Calculated properties

We ran r2SCAN on SrIr2Si2 [P4/nmm] and found that its conventional cell volume (10 atoms) is 176.1 Å³.